Simulation summary

Within LDA, the (111) surface of cobalt in Fm3̄m (film 8.0 angstroms in thickness) (remark: doubtful) is found to have a magnetocrystalline anisotropy energy (MAE, easy axis positive) of 0.092 meV per atom and an E_MCA/A of the film (> 0 for easy axis) of 1.167 mJ/m².